First-principles data

Calculations on Cu1 K1 Pu1 S1 Se2 (No. 11) with r2SCAN+rVV10 yield a unit cell volume of 311.9 Å³ and a number of atoms in the cell of 12.
Calculations on ordered Ga0.5Sc0.5N (No. 164) with rev-vdW-DF2 yield a unit-cell volume of 98.24 Å³ and a number of atoms in the cell of 8.
Calculations on AlV3N4 (P63/mmc) with r²SCAN yield a conventional cell volume of 134.2 Å³ and a number of atoms in the cell of 16.
Calculations on C18H22Cl4N6O4Pt (P-1) with r2SCAN+rVV10 yield a cell volume of 565.4 Å³ and a number of formula units Z of 1.
Calculations on Cd2 S1 Se1 (No. 160) with CHGNet 0.3.0+D3(BJ) (machine-learned potential) yield a cell volume (hexagonal axes) of 322.8 Å³ and a number of formula units Z of 3.
Calculations on the cadmium zinc sulfide CdZn4S5 (No. 156) with r²SCAN yield a unit cell volume of 413.2 Å³, a number of formula units Z of 2 and a volume per atom of 20.66 Å³.
With PBE, we obtain for ordered Ba0.5Sr0.5Mg (No. 8) a cell volume (8 atoms) of 312.0 Å³.
Calculations on Al2 As2 B1 Ga1 Sb2 (No. 8) with PBEsol yield a unit cell volume of 366.2 Å³ and a number of atoms in the cell of 16.